LiCsGeF6 [#149] was studied in r²SCAN+D3(BJ)-ATM (remark: without LO-TO splitting), where its highest zone-center phonon frequency equals 610 cm⁻¹. SnPuBr6 [#12] was studied in HSE06, where its computed band gap equals 0.51 eV.